DFT results

Sc6Rh2In (Immm) by r²SCAN → conventional cell volume (36 atoms) 767.2 Å³
orthorhombic ZnAlLa₂ (Cmmm) by PET-MAD-S 1.6 (machine-learned potential) → conventional cell volume 215.2 Å³, number of formula units Z 2
cubic SnCuRhMg (F4̄3m) by SevenNet-l3i5 (machine-learned potential) → conventional cell volume (16 atoms) 256.1 Å³
full-Heusler MnRu₂Si by optB88-vdW → conventional cell volume (Z = 4) 207.0 Å³, volume per atom 12.94 Å³
triclinic C₅₀H₆₀N₄S₂ (P1̄) by r²SCAN+D4 (remark: doubtful: the cell isn't fully relaxed) → conventional cell volume 1058 Å³, number of atoms in the cell 116
VO(AsO4) (Cc) by r²SCAN → conventional cell volume (28 atoms) 408.8 Å³, volume per atom 14.60 Å³
monoclinic Ga₅Rh₄Ru (C2/m) by GGA-PBE → conventional cell volume (20 atoms) 278.4 Å³
tetragonal Zn₂Hg₅S₇ (I4̄m2) by PET-OMat-S (machine-learned potential) → conventional cell volume (28 atoms) 696.0 Å³
MnNbGa2 (Pmn21) by PET-OMat-S (machine-learned potential) (remark: not the ground state) → conventional cell volume (8 atoms) 122.2 Å³
tetragonal AuLa₃N₃ (P4/mmm) by HSE03+SOC → conventional cell volume (7 atoms) 128.0 Å³
Re4Fe2CoNi3 (P4mm) by GGA-PBEsol → conventional cell volume (10 atoms) 121.8 Å³
triclinic Rb₄Ba₄TiNb₂WO₁₇ (P1) by r²SCAN → conventional cell volume (29 atoms) 531.9 Å³
rhombohedral Au₂PdLa (R3m) by r²SCAN+D3(BJ)-ATM → conventional cell volume (hexagonal axes) 263.7 Å³, number of atoms in the cell 12, volume per atom 21.97 Å³
rhombohedral AlZn₂Zr₁₅Sb₂ (R3̄m) by r²SCAN+rVV10 → conventional cell volume (hexagonal axes) 1261 Å³, number of formula units Z 3
diaspore (HAlO2) (Pnma) by MACE-MPA-0+D3(BJ) (machine-learned potential) → conventional cell volume 118.8 Å³, number of formula units Z 4
triclinic copper(II) hexafluoroantimonate (P1̄) by r²SCAN+U+rVV10 → conventional cell volume 190.3 Å³, number of atoms in the cell 15, volume per atom 12.69 Å³
BAl3Sb4 (R3m) by GGA-PBEsol → conventional cell volume (hexagonal axes) 632.3 Å³, number of atoms in the cell 24, volume per atom 26.35 Å³
orthorhombic NbCo₂SrN₃ (Cmmm) by r²SCAN → conventional cell volume 2118 Å³, number of formula units Z 20, volume per atom 15.13 Å³
rhombohedral InSc₂S (R3̄m) by HSE → conventional cell volume (hexagonal axes) 249.2 Å³, number of atoms in the cell 12
Cu2Sb-type manganese aluminum germanide by GGA-PBEsol → conventional cell volume (Z = 2) 86.30 Å³
orthorhombic HfGe₂SiO₈ (Pmmn) by MACE-MPA-0 (machine-learned potential) → conventional cell volume 239.5 Å³, number of atoms in the cell 24
hcp Al (P63/mmc) by EAM (force field) → conventional cell volume 33.97 Å³, number of atoms in the cell 2
MgAgF4 (P21/c) by SevenNet-0 (machine-learned potential) → conventional cell volume 158.4 Å³, number of formula units Z 2, volume per atom 13.20 Å³
rhombohedral Ga₂Co₄MnV (R3̄m) by r²SCAN → conventional cell volume (hexagonal axes) 281.0 Å³, number of formula units Z 3